First-principles data

[r2SCAN] LaInF6 (lanthanum indium fluoride) in No. 225 (remark: has imaginary modes): frequency of the highest polar LO mode = 563 cm-1
[r2SCAN] Hf7ZrO16 (hafnium zirconium oxide) in No. 1: frequency of the highest polar LO mode = 789 cm-1